First-principles data

crystal, symmetry, theory, remark, result
trigonal SnMo₃Se₂Te₆, P3m1, rVV10, -, unit cell volume (Z = 1) 321.3 Å³; volume per atom 26.77 Å³
tetragonal MnFeCo₄AlSi, P4/mmm, r2SCAN, -, unit cell volume (Z = 1) 88.64 Å³; volume per atom 11.08 Å³
tetragonal AgCuSn₂, P4/mmm, WC, -, unit cell volume 78.93 Å³; number of formula units Z 1
monoclinic SiPN₃, Cc, r2SCAN, -, unit cell volume (20 atoms) 224.4 Å³; volume per atom 11.22 Å³
orthorhombic Ba₃InGaSn₂, Imm2, MACE-MPA-0 (machine-learned potential), -, unit cell volume (Z = 2) 515.4 Å³; volume per atom 36.82 Å³
Cs2Rb2AuI3, Cmmm, PBEsol, -, unit cell volume (Z = 2) 799.3 Å³; volume per atom 49.96 Å³
Zn2SeS, Cm, PBEsol, -, unit cell volume 497.6 Å³; number of formula units Z 6; volume per atom 20.73 Å³
trigonal AlMoO₄(IO₃), P3, r2SCAN+D4, -, unit cell volume 152.9 Å³; number of atoms in the cell 10
tetragonal VZr₂NbO₈, I4̄, r2SCAN, -, unit cell volume 260.7 Å³; number of atoms in the cell 24
SnO2, P6222, PET-OMat-S (machine-learned potential), -, unit cell volume 208.2 Å³; number of formula units Z 3
orthorhombic LaRuIn, Pnma, r2SCAN, -, unit cell volume (12 atoms) 274.9 Å³; volume per atom 22.91 Å³
SnGeTe4, Cmmm, MACE-MPA-0 (machine-learned potential), doubtful: it relaxed to a cell whose proportions differ from the given one's by over 8%, unit cell volume 402.1 Å³; number of atoms in the cell 12
orthorhombic MnCoSi, Pnma, PBEsol, -, unit cell volume (Z = 4) 138.2 Å³
tetragonal TaTe₄, P4/mcc, PBEsol, -, unit cell volume 285.2 Å³; number of atoms in the cell 10
tetragonal Na₃VO₄, I4̄2m, PBE, -, unit cell volume 245.3 Å³; number of atoms in the cell 16; volume per atom 15.33 Å³
U2Ir2Ga, P4/mbm, LDA, doubtful, unit cell volume 187.7 Å³; number of atoms in the cell 10